| Formula | Symmetry | Case | Method | Remark | Result |
|---|---|---|---|---|---|
| La2Hf2O5Te2 | I4/mmm | - | r²SCAN+rVV10 and r²SCAN | - | centre of the most intense infrared absorption band 261 1/cm; intensity of the strongest IR band 4040 km/mol; total infrared intensity 13240 km/mol; highest polar LO phonon frequency 966 1/cm |
| monoclinic SrSO₃ (strontium sulphite) | P2₁/m | - | r2SCAN | - | elastic stiffness constant C44 25.0 GPa; elastic stiffness constant C55 33.3 GPa; elastic stiffness constant C66 42.6 GPa; elastic stiffness constant C15 10.3 GPa; elastic stiffness constant C25 1.7 GPa; elastic stiffness constant C35 17.6 GPa |
| tetragonal Fe₂Co₂Al₃Si | P4/mmm | P4/mmm ordering, 8% unlike pairs | N12 | doubtful: the run may have ended in a false, metastable or unconverged electronic or spin state | magnetic moment per atom 0.0 μB per atom |
| trigonal Rb₃KMn₂Cl₉ | P3̄m1 | - | HSE06 | - | calculated single-spin-channel band gap 5.34 eV |
| orthorhombic RbAgCu₂Cl₄ | I222 | - | r²SCAN+rVV10 | - | Vzz at the Cu nucleus -7.96 ×10²¹ V/m²; η of the EFG at Cu 0.22; Cu quadrupolar coupling magnitude 42.3 MHz; highest Cu NQR frequency 21.3 MHz; Vzz at the Cl nucleus 7.85 ×10²¹ V/m²; η of the EFG at Cl 0.95 |
| triclinic Cd₄Hg₃SeTe₆ | P1 | point defect Sb_Te (site 3 of 6), 1 out of 12 | HSE06 | doubtful: the cell isn't fully relaxed | substitution energy E_sub 1.8 eV |
| monoclinic Ba₈RhAu₂ | C2/m | - | r²SCAN+rVV10 | - | heat of formation -0.3 eV per atom |
| Sn(SO3)2 | P21/c | interstitial Sn, in the growth that favours it most | r²SCAN with HSE06 band edges | further charges may be stable | formation energy ΔEf with the Fermi level at the center of the bandgap 3.71 eV |
| Nb5Ga3 | I4/mcm | neutral Nb vacancy, site 4b at 0 0.5 0.25, Nb-rich | r2SCAN | - | formation energy E_f 2.5 eV |
| orthorhombic BaPdPtGa₃ | Cmcm | - | r2SCAN | - | average Bader volume of Ba 28.5 Å3; average Bader volume of Pd 22.8 Å3; average Bader volume of Pt 28.9 Å3; average Bader volume of Ga 19.3 Å3 |
| triclinic C₁₅H₁₂BrFN₂O₄ | P1 | - | r²SCAN+rVV10 | - | B0 13 GPa |
| monoclinic Fr₂Na₂IrO₄ | C2/m | - | HSE06 | - | calculated smallest direct gap 2.12 eV |
| AuTcBr6 | C2/m | - | r²SCAN+rVV10 | - | m*h,b 1.1 m_0; effective mass of holes at 11° to the c-axis 1.8 m_0; hole effective mass mh* at 11° from the (100) normal 10 m_0 |
| tetragonal Sr₂Ca₂In₂N | I4₁/amd | - | r2SCAN | - | unscreened Drude plasma energy 2.44 eV; lowest bare plasma energy over all polarisations 0.49 eV; position of the lowest plasmon resonance 10.50 eV; negative of the ratio of the real to the imaginary part of the permittivity at 633 nm 0.04; solar absorptivity of the opaque material 54 %; T_vis of a 10 nm film 30 % |
| Ti3Cu4Sn2 | P-62m | - | HSE12s | - | near-Fermi-level density of states (DOS, window half-width ≈ 0.2 eV) 0.415 states/eV per atom |
| monoclinic Li₂ScNpCl₈ | P2/m | - | r²SCAN+rVV10 | - | V/N 24 Å³/atom |
| tetragonal TiTaNbRh | P4mm | - | LDA | doubtful: it includes the strain energy of another functional's geometry | heat of formation -0.3 eV per atom |
| orthorhombic Y₂ScAl₂ | Immm | - | r2SCAN | - | ε2^inter(3 eV) 8.3; ε2^inter(5 eV) 6.3 |
| orthorhombic MnSbO₄ | Cmmm | - | r²SCAN+U | - | Sb quadrupolar coupling magnitude 96.8 MHz; highest Sb NQR frequency 28.7 MHz |
| tetragonal AgCuHgGeSe₄ | I4̄ | n-type carriers | r²SCAN with spin–orbit coupling | The undoped crystal's own electrons and holes change the coefficient by 10 μV/K or more up to 10¹⁸ per cm³ at 300 K, up to 10¹⁹ at 600 K and up to 10¹⁹ at 900 K, and the second set's often at heavier doping and lower temperature too. Those values hang on the gap, and on giving electrons and holes the same relaxation time. r2SCAN can close a real gap | thermopower at 600 K for a doping level of 1e+18 cm⁻³ -63 μV K⁻¹; thermopower at 600 K for a doping level of 1e+19 cm⁻³ -95 μV K⁻¹; thermopower at 600 K for a doping level of 1e+20 cm⁻³ -96 μV K⁻¹ |
| orthorhombic Mg₂Cd₃SSe₄ | Imm2 | - | r2SCAN | without LO-TO splitting | maximum zone-center phonon frequency (no LO-TO splitting) 307 1/cm |
| monoclinic Tl₂NdSmS₄ | P2/m | - | r²SCAN+rVV10 | - | heat of formation -1.7 eV per atom |
| rhombohedral Y₆SbO₁₂ | R3̄ | - | r2SCAN | - | magnetic moment per atom 0.1 μB per atom |
| cubic MgCu₄Ge | F4̄3m | - | r2SCAN | - | Vzz at the Mg nucleus 0.00 ×10²¹ V/m²; Vzz at the Cu nucleus -6.82 ×10²¹ V/m²; η of the EFG at Cu 0.00; Cu quadrupolar coupling magnitude 36.3 MHz; highest Cu NQR frequency 18.1 MHz; Vzz at the Ge nucleus 0.00 ×10²¹ V/m² |